* B1 magnesium monoxide: PBE+D4 unit cell volume 75.04 Å³, number of formula units Z 4
* ordered In₀.₅Ga₀.₅P₀.₂₅As₀.₇₅ (space group R3m): PET-OMat-S (machine-learned potential) unit-cell volume (hexagonal axes) 622.9 Å³, number of atoms in the cell 24
* HfRuRhGe (space group I4̄m2): r2SCAN meta-GGA volume of the conventional unit cell (8 atoms) 121.8 Å³, volume per atom 15.22 Å³
* tetragonal LaOCl (space group P4/nmm): r2SCAN meta-GGA cell volume V 118.6 Å³, number of formula units Z 2, volume per atom 19.76 Å³
* ordered SnS₁.₅Se₀.₂₅Te₀.₂₅ (space group R3m): PET-OMat-S (machine-learned potential) unit cell volume (hexagonal axes) 935.3 Å³, number of atoms in the cell 36
* tin(IV) oxide (space group P6₂22): PET-MAD-S 1.6 (machine-learned potential) volume of the unit cell 202.7 Å³, number of atoms in the cell 9, volume per atom 22.52 Å³
* ordered Ta₀.₅Nb₀.₅N (space group P6̄2m): DFT (PBE) unit cell volume (12 atoms) 131.2 Å³, volume per atom 10.94 Å³
* Al₄NP₂As (space group Cm): HSE06 hybrid DFT unit cell volume (16 atoms) 286.8 Å³
* magnesium orthogermanate (space group Cmc2₁): DFT (PBEsol) volume of the unit cell (28 atoms) 264.5 Å³
* ZrPbO₄ (space group I4̄m2): r2SCAN meta-GGA unit cell volume (12 atoms) 183.0 Å³
* SrRuIrGa₂ (space group I4̄m2): r2SCAN meta-GGA unit cell volume (Z = 2) 192.0 Å³
* Cs6W2O9 (space group I4/m): r2SCAN meta-GGA conventional cell volume (34 atoms) 845.2 Å³